HSE06 predicts that a nearest-neighbor P_{N}–Nᵢ pair in GaN (remark: P_N–N_i(+5) has rearranged away from the named sites; P_N–N_i(+5) may not be converged; the host may rearrange around P_N–N_i(+5)) has a complex binding energy (> 0 is attractive) for (P_{N}-Nᵢ)⁵⁺ formed from P_{N}⁺ + Nᵢ³⁺ + h⁺ of 3.31 eV.
PBE0 predicts that a nearest-neighbor N_{O}–N_{O} pair in ZnGaInO₄ in P2/m (an ordered alloy) has a complex binding energy (> 0 is attractive) for (N_{O}-N_{O})⁻ formed from N_{O}⁻ + N_{O}⁰ of 0.00 eV and a complex binding energy (> 0 is attractive) for (N_{O}-N_{O})²⁻ formed from N_{O}⁻ + N_{O}⁻ of -0.21 eV.
r2SCAN gives La on Hf's site next to W on Hf's site in HfZrO4 in Pc (an ordered alloy) (remark: some electrons of La_Hf–W_Hf(-5) may be the host's own; La_Hf–W_Hf(-5) may not be converged; some electrons of W_Hf(-4) may be the host's own) a complex binding energy (> 0 is attractive) for (La_{Hf}-W_{Hf})⁵⁻ formed from La_{Hf}⁻ + W_{Hf}⁴⁻ of 0.14 eV.
HSE06 predicts that a nearest-neighbor C_{O}–Hᵢ pair in sapphire (Al₂O₃) has a complex binding energy (> 0 is attractive) for neutral pair from neutral constituents of 4.88 eV.
r2SCAN predicts that a nearest-neighbor N_{O}–Ti_{Zr} pair in monoclinic ZrO₂ in P2₁/c (remark: N_O–Ti_Zr(+5) may not be converged) has a complex binding energy (> 0 is attractive) for (N_{O}-Ti_{Zr})⁵⁺ formed from N_{O}⁵⁺ + Ti_{Zr}⁰ of 0.89 eV.
HSE06 gives interstitial H next to interstitial H in alpha-quartz SiO2 in P3221 a complex binding energy (> 0 is attractive) for (Hᵢ-Hᵢ)⁰ formed from Hᵢ⁻ + Hᵢ⁺ of 3.70 eV.
HSE06 predicts that interstitial C next to interstitial F in diamond cubic Si in Fd-3m has a complex binding energy (> 0 is attractive) for Fermi level at the valence band maximum of 0.73 eV, a complex binding energy (> 0 is attractive) for Fermi level in the middle of the gap of 1.63 eV, a complex binding energy (> 0 is attractive) for Fermi level at the conduction band minimum of 1.80 eV and a complex binding energy (> 0 is attractive) for neutral pair from neutral constituents of 2.21 eV.
HSE06 gives a nearest-neighbor La_{Hf}–Zr_{Hf} pair in m-HfO₂ (remark: the host may rearrange around La_Hf(+2)) a complex binding energy (> 0 is attractive) for (La_{Hf}-Zr_{Hf})²⁺ formed from La_{Hf}²⁺ + Zr_{Hf}⁰ of -0.02 eV.
HSE06 gives a vacancy of O next to a vacancy of O in rutile GeO2 in P42/mnm a complex binding energy (> 0 is attractive) for Fermi level in the middle of the gap of 0.40 eV, a complex binding energy (> 0 is attractive) for Fermi level at the conduction band minimum of 1.19 eV and a complex binding energy (> 0 is attractive) for neutral pair from neutral constituents of 1.19 eV.
HSE06 predicts that a nearest-neighbor P_{Si}–Si_{N} pair in beta-Si₃N₄ in P6₃/m (remark: some electrons of P_Si–Si_N(-4) may be the host's own; P_Si–Si_N(-4) may not be converged; P_Si–Si_N can rearrange into a lower defect; the host may rearrange around P_Si–Si_N(-4); some electrons of P_Si(-3) may be the host's own) has a complex binding energy (> 0 is attractive) for (P_{Si}-Si_{N})⁴⁻ formed from P_{Si}³⁻ + Si_{N}⁻ of 2.69 eV.
HSE06 gives a nearest-neighbor Si_{Al}–Te_{As} pair in AlAs a complex binding energy (> 0 is attractive) for Fermi level at the valence band maximum of -0.57 eV, a complex binding energy (> 0 is attractive) for Fermi level in the middle of the gap of -0.57 eV, a complex binding energy (> 0 is attractive) for Fermi level at the conduction band minimum of 1.02 eV and a complex binding energy (> 0 is attractive) for neutral pair from neutral constituents of 1.02 eV.
HSE06 predicts that a nearest-neighbor B_{Si}–N_{O} pair in zircon-type HfSiO₄ has a complex binding energy (> 0 is attractive) for (B_{Si}-N_{O})³⁺ formed from B_{Si}⁻ + N_{O}⁴⁺ of 4.54 eV, a complex binding energy (> 0 is attractive) for (B_{Si}-N_{O})⁻ formed from B_{Si}⁻ + N_{O}⁰ of 0.34 eV and a complex binding energy (> 0 is attractive) for (B_{Si}-N_{O})²⁻ formed from B_{Si}⁻ + N_{O}⁻ of -0.60 eV.
r2SCAN predicts that a nearest-neighbor Ca_{Ga}–In_{Ga} pair in monoclinic Ga₂O₃ has a complex binding energy (> 0 is attractive) for (Ca_{Ga}-In_{Ga})⁰ formed from Ca_{Ga}⁰ + In_{Ga}⁰ of 0.01 eV and a complex binding energy (> 0 is attractive) for (Ca_{Ga}-In_{Ga})⁻ formed from Ca_{Ga}⁻ + In_{Ga}⁰ of 0.02 eV.
HSE06 predicts that a nearest-neighbor O_{S}–V_{W} pair in 2H-WS₂ has a complex binding energy (> 0 is attractive) for (O_{S}-V_{W})⁰ formed from O_{S}⁰ + V_{W}⁰ of 0.43 eV, a complex binding energy (> 0 is attractive) for (O_{S}-V_{W})⁻ formed from O_{S}⁰ + V_{W}⁻ of 0.52 eV and a complex binding energy (> 0 is attractive) for (O_{S}-V_{W})²⁻ formed from O_{S}⁰ + V_{W}²⁻ of 0.53 eV.
HSE06 gives a nearest-neighbor Oᵢ–Oᵢ pair in bixbyite Y₂O₃ a complex binding energy (> 0 is attractive) for Fermi level at the host's own trapped hole's level of -0.94 eV, a complex binding energy (> 0 is attractive) for Fermi level in the middle of the gap of -1.20 eV and a complex binding energy (> 0 is attractive) for neutral pair from neutral constituents of 0.09 eV.
HSE06 gives a nearest-neighbor V_{O}–V_{Si} pair in Si₂N₂O in Cmc2₁ (remark: the host may rearrange around v_O–v_Si(+2); a lower state of v_O–v_Si(+2) may be missing; a lower state of v_Si(+1) may be missing; v_Si can rearrange into a lower defect) a complex binding energy (> 0 is attractive) for Fermi level at the valence band maximum of 3.12 eV.
HSE06 predicts that Be on In's site next to Zn on In's site in zinc-blende InP in F-43m has a complex binding energy (> 0 is attractive) for (Be_{In}-Zn_{In})²⁻ formed from Be_{In}⁻ + Zn_{In}⁻ of -0.32 eV.
r2SCAN gives a nearest-neighbor Mg_{C}–Mg_{C} pair in C in Fd3̄m (remark: Mg_C–Mg_C(+2) is lower with its parts further apart; Mg_C–Mg_C(+2) may not be converged; a lower state of Mg_C–Mg_C(+2) may be missing) a complex binding energy (> 0 is attractive) for (Mg_{C}-Mg_{C})²⁺ formed from Mg_{C}⁺ + Mg_{C}⁺ of 2.97 eV.
r2SCAN gives a nearest-neighbor V_{Mg}–Hᵢ pair in MgO a complex binding energy (> 0 is attractive) for (V_{Mg}-Hᵢ)⁰ formed from V_{Mg}⁻ + Hᵢ⁺ of 2.40 eV, a complex binding energy (> 0 is attractive) for (V_{Mg}-Hᵢ)⁻ formed from V_{Mg}²⁻ + Hᵢ⁺ of 2.82 eV and a complex binding energy (> 0 is attractive) for (V_{Mg}-Hᵢ)³⁻ formed from V_{Mg}²⁻ + Hᵢ⁻ of -0.56 eV.
r2SCAN gives a nearest-neighbor Mg_{In}–Si_{In} pair in c-In₂O₃ a complex binding energy (> 0 is attractive) for (Mg_{In}-Si_{In})⁺ formed from Mg_{In}⁰ + Si_{In}⁺ of 0.45 eV and a complex binding energy (> 0 is attractive) for (Mg_{In}-Si_{In})⁰ formed from Mg_{In}⁻ + Si_{In}⁺ of 0.40 eV.
HSE06 gives a nearest-neighbor Sr_{La}–V_{Al} pair in rhombohedral AlLaO₃ in R3̄c (remark: a level of Sr_La–v_Al may be missing) a complex binding energy (> 0 is attractive) for (Sr_{La}-V_{Al})⁴⁻ formed from Sr_{La}⁻ + V_{Al}³⁻ of -0.39 eV.
r2SCAN predicts that a nearest-neighbor In_{Ga}–N_{As} pair in GaAs has a complex binding energy (> 0 is attractive) for (In_{Ga}-N_{As})⁰ formed from In_{Ga}⁰ + N_{As}⁰ of 0.30 eV.
PBE0 predicts that a nearest-neighbor B_{Be}–Hᵢ pair in alpha-BeO (remark: B_Be–H_i(-4) may not be converged) has a complex binding energy (> 0 is attractive) for (B_{Be}-Hᵢ)⁴⁻ formed from B_{Be}³⁻ + Hᵢ⁻ of 0.70 eV.
HSE06 predicts that Ge on Al's site next to O on N's site in wurtzite AlN in P63mc has a complex binding energy (> 0 is attractive) for Fermi level at the valence band maximum of -1.12 eV, a complex binding energy (> 0 is attractive) for Fermi level in the middle of the gap of -1.12 eV, a complex binding energy (> 0 is attractive) for Fermi level at the conduction band minimum of 1.85 eV and a complex binding energy (> 0 is attractive) for neutral pair from neutral constituents of 3.30 eV.